First-principles data

[r²SCAN+rVV10] P4O7S (P-1): conventional cell volume (24 atoms) = 361.0 Å³
[TM] tetragonal Hf3AuCu2 (P4/mmm, no. 123): conventional cell volume = 103.0 Å³, number of atoms in the cell = 6
[r2SCAN] Si7Ge9 (P3m1): conventional cell volume = 344.1 Å³, number of formula units Z = 1
[PBEsol] Heusler MnRu2Sb: conventional cell volume = 233.8 Å³, number of formula units Z = 4, volume per atom = 14.61 Å³
[r²SCAN+rVV10] trigonal BaCa2RuFe2O9 (P3m1, no. 156): conventional cell volume (15 atoms) = 173.3 Å³, volume per atom = 11.55 Å³
[LDA] tetragonal MgNi2Al (P4/mmm, no. 123): conventional cell volume (4 atoms) = 49.20 Å³, volume per atom = 12.30 Å³
[r2SCAN] tetragonal CrAgAl2 (P4mm, no. 99): conventional cell volume = 1114 Å³, number of atoms in the cell = 72
[PET-OMat-S (machine-learned potential)] tetragonal Al3TiRh4 (P4/mmm, no. 123): conventional cell volume = 111.4 Å³, number of atoms in the cell = 8
[HSE06] monoclinic La3RhO6 (P21/c, no. 14): conventional cell volume = 291.2 Å³, number of formula units Z = 2
[r2SCAN] monoclinic Sr2SnS4 (P21/m, no. 11): conventional cell volume (Z = 2) = 381.9 Å³
[EAM (force field)] monoclinic W3Mo (P2/m, no. 10): conventional cell volume = 63.49 Å³, number of formula units Z = 1
[HSE06] cubic BaTcO3 (Pm-3m, no. 221): conventional cell volume (Z = 1) = 64.85 Å³
[PBE] hexagonal EuCo2Al9 (P6/mmm, no. 191): conventional cell volume = 208.4 Å³, number of atoms in the cell = 12
[r2SCAN] SnCGeSi5 (Pmm2): conventional cell volume (8 atoms) = 153.0 Å³, volume per atom = 19.13 Å³
[PBEsol] CdMg3O4 (Pm): conventional cell volume (8 atoms) = 103.2 Å³, volume per atom = 12.90 Å³
[r2SCAN] Ba2YAsO6 (Fm-3m): conventional cell volume (Z = 4) = 550.8 Å³
[r²SCAN+rVV10] cubic BaMnIn3 (Pm-3m, no. 221): conventional cell volume = 136.7 Å³, number of formula units Z = 1
[SCAN] tetragonal TaCo2Al3 (P4/mmm, no. 123): conventional cell volume = 76.84 Å³, number of formula units Z = 1, volume per atom = 12.81 Å³
[HSE06] monoclinic Li2MgSnSe4 (P2/m, no. 10): conventional cell volume (8 atoms) = 166.7 Å³
[PBEsol] rhombohedral TiBiFe2O6 (R3, no. 146): conventional cell volume (hexagonal axes) = 340.0 Å³, number of formula units Z = 3
[OFR2] tetragonal Os2Be2Al (P4/mbm, no. 127): conventional cell volume (Z = 2) = 110.2 Å³
[r2SCAN] TiGeO4 (I-4m2): conventional cell volume (Z = 2) = 132.4 Å³, volume per atom = 11.03 Å³
[PET-OMat-S (machine-learned potential)] cubic Ag (silver) (Fm-3m, no. 225): conventional cell volume (4 atoms) = 71.45 Å³
[HSE06] RbNTeO3F4 (P-1): conventional cell volume (40 atoms) = 701.6 Å³
[r2SCAN] yavapaiite-type BaZr(PO4)2: conventional cell volume = 360.7 Å³, number of formula units Z = 2
[PET-OMat-S (machine-learned potential)] MnCoNi4 (Pmm2): conventional cell volume = 66.66 Å³, number of atoms in the cell = 6, volume per atom = 11.11 Å³
[Tersoff (force field)] monoclinic SiGe (Pm, no. 6): conventional cell volume = 170.2 Å³, number of formula units Z = 4
[r²SCAN+rVV10] triclinic AgAuO·H2O (P1, no. 1): conventional cell volume (72 atoms) = 772.6 Å³, volume per atom = 10.73 Å³
[PBEsol] Pd3Au2Ga2 (C2/m): conventional cell volume = 218.8 Å³, number of atoms in the cell = 14
[LDA] cubic PbSrHfTiO6 (F-43m, no. 216): conventional cell volume = 502.1 Å³, number of atoms in the cell = 40
[r2SCAN] Ba2LaRuO6 (C2/m): conventional cell volume = 313.4 Å³, number of formula units Z = 2, volume per atom = 15.67 Å³
[HSE06+D3] rhombohedral ZnPS3 (R-3, no. 148): conventional cell volume (hexagonal axes, 30 atoms) = 603.1 Å³, volume per atom = 20.10 Å³